[DFT (r2SCAN)] Zr₅ZnAl₄ (P4/mmm): nearest neighbours (Zr–Zn) = 2.92 Å, nearest neighbours (Zr–Al) = 2.98 Å
[r2SCAN+SOC] Ag3Br2Cl2 (P-1), (110) surface, 9.2 Å film: density of states within about 0.2 eV of the Fermi level = 0.365 states/eV per atom
[r2SCAN+rVV10] La₂Sc₃Ga₄ (P2₁/c), (20-1) face: work function = 3.43 eV
[r2SCAN+rVV10] TeSe₅ (C2), (100) face, top layer 2 Se, then TeSe, from the bulk band edges: surface ionization energy = 5.21 eV